Calculated properties

Formula  Space group  Case  Theory  Remark  Result
Ag2 Ba1 Bi1 P1  P4/nmm  -  r2SCAN+rVV10  -  unscreened Drude plasma energy 4.46 eV; unscreened plasma energy (minimum over polarisation directions) 1.05 eV; energy of the lowest-lying plasmon 11.86 eV; solar energy absorption of an opaque layer 50 %; VLT (10 nm film) 39 %; spectral width of the hyperbolic regime 0.78 eV
Hf1 Pd1 Se2  P2_1/c  -  HSE06  -  calculated Eg^dir 0.94 eV; calculated Eg^SOC 0.92 eV; calculated minimum direct band gap with spin-orbit coupling 0.92 eV
Mg1 O3 V1  Pnma  -  r2SCAN+U and HSE06  -  high-frequency relative permittivity 5.68; refraction index 2.38; birefringence δ 0.163; reflectance in the transparent region below the gap 0.167; electronic polarizability volume 6.93 Å³ per formula unit; highest polar LO phonon frequency 867 cm^-1
Au1 Bi1 O1 Se1  P4/nmm  -  LDA  without LO-TO splitting  highest-frequency Γ mode without LO–TO splitting 421 cm^-1
B2 Mg3 N4  I-4  -  r2SCAN  -  volume per atom 12.8 Å^3/atom
B6 Ba7 Ga1 O18  R-3  -  r2SCAN  -  K0 69 GPa
Au2 P1 Rb4 Sb1  Amm2  -  r2SCAN+rVV10  -  effective electron mass in the a direction 0.26 m0; me* along b 0.57 m0; electron effective mass along c 0.66 m0
O8 Sn1 Ti3  C222  -  LAK  doubtful: it includes the strain energy of another functional's geometry  TiO2–SnO2 mixing energy (I41/amd endmembers as reference) 16.52 meV atom⁻¹
NaHg(SO4)F  C2/c  -  r2SCAN  -  volume per atom 13.9 Å^3/atom
Hf3 Sc4 Zr1  C2/m  -  r2SCAN  -  mean Bader charge on scandium atoms 1.04 e; mean Bader charge on hafnium atoms -1.15 e; mean Bader charge on zirconium atoms -0.55 e
MgNi2O4  I41/a  -  r2SCAN+U  -  percentage lattice strain Δa/a at 1% volume dilatation 0.37; percentage change in lattice constant c for a volume change of 1% 0.25
cubic BaF2  Fm-3m  interstitial Li, in the growth that favours it most  r2SCAN with HSE06 band edges  further charges may be stable  defect formation energy E^f for a mid-gap Fermi level -1.27 eV